Calculated properties

amorphous Zr-Ti alloy (38 at.% Ti, balance Zr) was studied in r²SCAN (remark: a learned potential made the glass; some cells are partly ordered), where its vibrational entropy at 300 K equals 4.45 k_B per atom and its zero-point vibrational energy (ZPVE) equals 27.4 meV/atom.